First-principles data

rSCAN predicts that RuScCa2O6 (space group Fm-3m) (remark: not the ground state) has a total spin moment per formula unit of 3.0 μB. r2SCAN predicts that CrK2RbF6 (space group Fm-3m) has a total spin moment per formula unit of 3.0 μB. HSE12 predicts that CoFe2Si (space group I-4m2) (remark: another spin order may be lower) has a total spin moment per formula unit of 7.0 μB. r²SCAN+rVV10 gives Ge2OsI6 (space group C2/m) a total spin moment per formula unit of 0.00 μB. mBEEF gives IrRb4O4 (space group C2/m) (remark: other calculations of this phase find no net moment) a total spin moment per formula unit of 3.00 μB. r2SCAN gives BaP (space group Fm-3m) a total spin moment per formula unit of 0.99 μB. r2SCAN gives AlZr4C2 (space group Cmcm) a total spin moment per formula unit of 0.00 μB. r²SCAN+rVV10 gives Ga2Sr (space group P6/mmm) a total spin moment per formula unit of 0.00 μB. r²SCAN+rVV10 gives MnBr2 (space group Pnnm) a total spin moment per formula unit of 0.00 μB. r2SCAN gives Cu4ZrGdSi4 (space group P4/mmm) (remark: the magnetic order is undecided) a total spin moment per formula unit of 0.00 μB. r²SCAN+U predicts that FeCuRbF7 (space group C2) has a total spin moment per formula unit of 0.00 μB. r2SCAN predicts that Ga4AgCoSc2 (space group Amm2) has a total spin moment per formula unit of 0.00 μB.